* hexagonal TiN (space group P-6m2): r2SCAN+rVV10 (remark: another spin order may be lower) magnetic moment 0.76 μB per formula unit
* tetragonal Ti2CN (space group I41/amd): r2SCAN meta-GGA magnetic moment 0.00 μB per formula unit
* NaCe(SO4)2·H2O (space group P32): r2SCAN+U (remark: the magnetic order is undecided) magnetic moment 1.00 μB per formula unit
* NiGa2Sb3 (space group P21): r2SCAN+rVV10 magnetic moment 0.00 μB per formula unit
* monoclinic VSnO2 (space group Pc): r2SCAN+U+rVV10 (remark: the magnetic order is undecided) magnetic moment 0.00 μB per formula unit
* tetragonal Au3Pd (space group I4/mmm): r2SCAN meta-GGA magnetic moment 0.00 μB per formula unit
* rhombohedral CoRe3 (space group R-3m): r2SCAN meta-GGA magnetic moment 0.6 μB per formula unit
* TiFeO3 (space group R3c): revTPSS (remark: other calculations of this phase find no net moment) magnetic moment 4.0 μB per formula unit
* orthorhombic VTaO4 (space group Pmn21): DFT-LDA (remark: another spin order may be lower) magnetic moment 1.86 μB per formula unit
* trigonal ZnMg3Ca2P4 (space group P-3m1): LAK magnetic moment 0.00 μB per formula unit
* tetragonal MoKCs2BrCl5 (space group I4mm): r2SCAN meta-GGA (remark: another spin order may be lower) magnetic moment 3.0 μB per formula unit
* tetragonal Zr2As (space group P4/nmm): r2SCAN+rVV10 magnetic moment 0.00 μB per formula unit
* cubic ScNiSr2O6 (space group Fm-3m): r2SCAN+U magnetic moment 1.0 μB per formula unit
* orthorhombic Np2LaLiO8 (space group Cmmm): r2SCAN+U magnetic moment 0.00 μB per formula unit
* tetragonal Fe6TiSi (space group P4/mmm): r2SCAN meta-GGA magnetic moment 12.8 μB per formula unit
* hexagonal Ir2Ni2S5 (space group P63/mmc): r2SCAN+rVV10 magnetic moment 0.00 μB per formula unit